First-principles data

At the r²SCAN+rVV10 level, Ga₄AlSb₅ in R3m (300 K) shows a wavenumber below which vibrational modes carry 50% of the heat current of 37 1/cm and a wavenumber below which vibrational modes carry 90% of the heat current of 77 1/cm.
When AlN (P63mc) is measured, the cohesive energy is 266.96 kcal/mol (enthalpy of atomisation at 298.15 K). When AlN (wurtzite, P63mc) is measured, the density is 3.27 g/cm³ (ceramic). At the DFT-r2SCAN level, AlN in Pbam shows a mass per unit volume of 3.25 g cm⁻³, a formation energy with respect to competing phases of 15 meV/atom and an energy of cohesion of 5.81 eV atom⁻¹.
At the DFT-r2SCAN level, the (100) surface of Mo3NiB3 in Cmcm (ending in Mo3NiB3 over Mo3NiB3) shows a vacuum work function of 4.35 eV.
According to LDA (VWN), TaRu₃Si₂ in P4/mmm has a density of states within about 0.4 eV of the Fermi energy of 0.532 states/eV per atom.
According to r²SCAN+rVV10, SrO₂(001) grown on La₂O₂S(0001) has a work of separation of 0.782 J m⁻², a closest atomic contact across the interface of 2.60 Å and a dipole potential step across the interface of -0.125 eV.
According to r²SCAN+U, VTcO4 in I41md has a mass per unit volume of 5.62 g cm⁻³, a formation energy with respect to competing phases of -9 meV/atom and a N(E_F) of 0.05 per eV per atom.
According to DFT-r2SCAN, Sr2Cu(PO4)2 in C2/m (at 300 K) has a lattice thermal conductivity κ_L of 3.1 W/(m·K), a lattice thermal conductivity without isotope scattering of 3.1 W/(m·K), a κ_ph with boundary scattering for 100 nm grains of 2.5 W/(m·K), a thermal diffusivity of the lattice of 1.5 mm²/s, a C_V/V of 2.02 MJ/(m³ K) and a mode-heat-capacity-weighted average anharmonic linewidth as a percentage of frequency of 2.5.
According to DFT-r2SCAN, SmZrF7 in P21/c has a compression modulus of 46 GPa.
At the DFT-r2SCAN level, an a-Ba₂Y₂O₅/GaN gate stack (remark: a learned potential made the glass) shows a density ρ of the insulating film of 4.92 g cm⁻³ and a high-frequency dielectric constant of the insulator of 3.53.
At the r²SCAN+rVV10 with HSE06 band edges level, a RbNdS₂(0001)/rhombohedral Al₂O₃(0001) heterostructure (remark: 4f levels left out) shows a barrier height for holes going from the film to the substrate of 2.66 eV and a barrier height for electrons going from the substrate to the film of -2.46 eV.
According to r²SCAN+rVV10, Ba₂AgAuAs₂ in P6̄m2 has a density of states at the Fermi level with spin-orbit coupling of 0.016 per eV per atom.
At the HISS level, PrNiSi in I4₁md shows a density of states within about 0.2 eV of the Fermi energy of 0.477 states/eV per atom, a spin polarisation of the electronic states near the Fermi level of -2.06 % and a max. atomic spin moment m_s of 2.006 μB.
According to DFT-HSE06, BaSrCdAsP in Cmc21 has a calculated minimum vertical gap between the valence and conduction bands of 1.37 eV and a bandgap calculated with spin–orbit coupling (SOC) of 1.35 eV.
According to r²SCAN+rVV10, melt-quenched amorphous SiO₂–Na₂O–TiO₂ (69 mol% SiO₂, 14.9 mol% Na₂O, 16.1 mol% TiO₂) (remark: a learned potential made the glass) has a mass density ρ_m of 2.518 g cm⁻³, an elastic modulus of 56.932 GPa, an avg. CN of cations of 4.509, a mean bond length of 1.926 Å and a per-atom formation energy of -2.896 eV atom⁻¹.
At the SevenNet-l3i5 (machine-learned potential) level, In₂GaAlN₄ in R3m shows a V/N of 13.6 A^3/atom.
According to DFT-r2SCAN, BaMgZn in P6̄2m has a compression modulus of 25 GPa.